Computed values

According to r²SCAN, the (011) surface plane of Cu2GeTe3 [#44] has a specific surface energy of 0.40 J m-2.
At the r²SCAN level, the (310) surface of spinel MgIn2O4 [Fd-3m] (remark: may be polar) shows a specific surface energy of 1.45 J m-2.
According to r²SCAN, the (102) surface of Zn2AuGaTe4 [I-42m] has a specific surface energy of 0.27 J m-2.
According to GGA-PBEsol, the (130) surface plane of Zr4GaC2 (zirconium gallium carbide) [#63] has a specific surface energy of 1.90 J m-2.
According to r²SCAN+U, the (110) surface plane of SrNi2Fe(PO4)3 [#74] (half a plane of Fe termination above O) has a specific surface energy of 0.96 J m-2.
According to r²SCAN, the (001) surface of AlTi2Nb2N5 [I4/mmm] has a specific surface energy of 1.19 J m-2.
At the r²SCAN level, the (11-24) surface plane of Ca-La-Al compound CaLaAl [#194] shows a specific surface energy of 0.94 J m-2.
According to r²SCAN+rVV10, the (011) surface plane of Pd-Pt-In-Al compound Pd3PtInAl [#31] has a specific surface energy of 1.78 J m-2.
At the r²SCAN level, the (110) surface plane of ClF5 [#62] shows a specific surface energy of 0.03 J m-2.
At the r²SCAN level, the (10-10) surface plane of Sc6FeTe2 (scandium iron telluride) [#189] (Sc termination above Te) shows a specific surface energy of 0.79 J m-2.
At the r²SCAN level, the (010) surface plane of Ti-W-Re compound TiW2Re [#71] shows a specific surface energy of 3.30 J m-2.
According to HISS, the (100) surface plane of ordered ZnSn0.5Si0.5As2 [#121] (slab thickness = 11.4 Å) (remark: doubtful: it includes the strain energy of another functional's geometry) has a specific surface energy of 0.92 J m-2.